Computed values

formula; symmetry; expt.; functional; remark; result
amorphous Si-Y-B-O-N (cation ratio Si:Y:B = 77:18:5, N/(N+O) = 0.43); -; -; r2SCAN+rVV10; a learned potential made the glass; volumetric mass density 3.16 g/cm³
Hf6Ge11; P1; -; r2SCAN; -; "crystal density 9.94 g/cm³; decomposition energy ΔE_d (compound minus competing phases) 38 meV per atom; E_coh 5.25 eV atom⁻¹; density of states at the Fermi energy 0.23 per eV per atom"
ZnBe2S3; Cc; -; r2SCAN; -; "crystal density 3.11 g/cm³; decomposition energy ΔE_d (compound minus competing phases) 15 meV per atom; E_coh 4.12 eV atom⁻¹"
amorphous titanium germanium oxide (Ge/(Ti+Ge) = 0.36); -; -; r2SCAN+rVV10; a learned potential made the glass; "mass per unit volume 3.945 g/cm³; elastic modulus (E) 89.740 GPa; average coordination number of the cations 4.895; average bond length 1.864 Å; per-atom formation energy -2.712 eV atom⁻¹"
ordered W0.5Mo0.5O2; Cmmm; -; r2SCAN+U; -; "crystal density 8.08 g/cm³; decomposition energy ΔE_d (compound minus competing phases) -52 meV per atom"
BaPtZnGe2; I-4m2; -; r2SCAN; -; crystal density 8.38 g/cm³
amorphous In-W-O (cation ratio In:W = 89:11); -; -; r2SCAN+rVV10; a learned potential made the glass; volumetric mass density 6.99 g/cm³
kesterite Ag2CdSnS4; -; Ag2CdSnS4 (orthorhombic, Cmc21): density = 4.9521 g/cm³ (X-ray density); r2SCAN+rVV10; -; "crystal density 4.93 g/cm³; decomposition energy ΔE_d (compound minus competing phases) 7 meV per atom; E_coh 3.37 eV atom⁻¹"
La2Bi; I4/mmm; -; r2SCAN; -; "crystal density 7.81 g/cm³; decomposition energy ΔE_d (compound minus competing phases) -31 meV per atom; E_coh 4.30 eV atom⁻¹; density of states at the Fermi energy 0.78 per eV per atom"
MgBe2As2; P-3m1; -; r2SCAN+rVV10; -; "crystal density 4.05 g/cm³; decomposition energy ΔE_d (compound minus competing phases) -62 meV per atom; E_coh 3.59 eV atom⁻¹"
V6PtAl; Pm-3; -; r2SCAN; -; "crystal density 8.036 g/cm³; nearest-neighbor distance averaged over all atoms 2.448 Å; unit-cell parameter a 4.777 Å; ⟨d⟩ from the V site to its 14 NNs 2.776 Å"
Sc12Ni6Sb; Im-3; -; r2SCAN; -; crystal density 4.59 g/cm³